First-principles data

monoclinic Au₂K₂Te₄Th in C2/m was studied in revTPSS (remark: doubtful), where its mean electron mass equals 0.59 m_e.

ZrNbMo2SiGe in Pm (1 + 1 superlattice) was studied in PET-MAD-S 1.6 (machine-learned potential), where its energy of formation equals -0.6 eV/atom.

Within the study of adsorption in HSE06 (starting from r2SCAN's structures), the (1110) surface plane of tetragonal Cd₅OS₄ in I4̄m2 (remark: at this coverage) is found to have an adsorption energy of H by HSE06 of -0.32 eV.

Within r2SCAN+rVV10, monoclinic MnS₆Te₂ in C2/m is found to have a distance to the next valence band of its spin of 0.46 eV.

ilmenite-type zinc metastannate in R3̄ was studied in r2SCAN meta-GGA, where its volume equals 11 Å³/atom.

Within PET-OMAD-S (machine-learned potential), tetragonal CaPt₂Zr₂ in I4/mmm is found to have a shear modulus (Hill average) of 32.51 GPa, a Young's modulus (Hill average) of 88.86 GPa, an elastic constant C11 of 176.2 GPa, an elastic constant C12 of 67.38 GPa, an elastic constant C13 of 90.25 GPa and an elastic constant C33 of 150.7 GPa.

Electrons in arsenopyrite-type RhP2 in P21/c was studied in r2SCAN with spin–orbit coupling (remark: The undoped crystal's own electrons and holes change the coefficient by 10 μV/K or more up to 10¹⁹ per cm³ at 600 K and up to 10²⁰ at 900 K, and the second set's often at heavier doping and lower temperature too. Those values, of which some even have their sign reversed, hang on the gap, and on giving electrons and holes the same relaxation time. r2SCAN usually makes a gap too narrow. HSE06 gives these bands a gap of 0.81 eV), where its Seebeck coefficient at 300 K (doping 1e+18 per cm³) equals -583 μV/K, its Seebeck coefficient at 300 K (doping 1e+19 per cm³) equals -386 μV/K, its Seebeck coefficient at 300 K (doping 1e+20 per cm³) equals -199 μV/K and its Seebeck coefficient at 300 K (doping 1e+21 per cm³) equals -79 μV/K.

Within r2SCAN meta-GGA, orthorhombic B₂TiV in Amm2 is found to have a unscreened plasma energy of free electrons of 4.49 eV, a least unscreened plasma energy over polarisations of 3.60 eV, a lowest plasmon of 9.98 eV, a sunlight absorbed by an opaque piece of 47 %, a daylight through a 10 nm film of 25 % and a width of hyperbolic range of 0.00 eV.

trigonal GaIrLaO₆ in P3̄1c was studied in r2SCAN meta-GGA, where its distance to the next valence band of its spin equals 0.04 eV.

tetragonal NdOSbZn in P4/nmm was studied in r2SCAN meta-GGA, where its bulk modulus equals 70 GPa.

Within r2SCAN meta-GGA, orthorhombic Mg₂Pt₃Si₅ in Cmc2₁ is found to have a states at the Fermi level of 0.23 per eV per atom.

Within r2SCAN meta-GGA, monoclinic La₂O₉Ti₃ in C2/m (remark: no self-trapped carrier was found) is found to have an electron self-trapping energy of 0.00 eV and a self-trapping energy of an electron on a metal or metalloid of 0.00 eV.